DFT results

r2SCANh predicts that Ga19SbAs20 (space group I-4) has a conventional cell volume (80 atoms) of 1850 Å³.
DFT (PBE) predicts that Zr4Ga2As3S3 (space group Cmm2) has a conventional cell volume (24 atoms) of 439.0 Å³.
EAM (force field) predicts that PtNi (space group P-6m2) has a conventional cell volume (2 atoms) of 25.03 Å³ and a volume per atom of 12.51 Å³.
DFT (PBE) gives hexagonal PbCdSSe (space group P63mc, No. 186) a conventional cell volume (Z = 2) of 237.4 Å³ and a volume per atom of 29.68 Å³.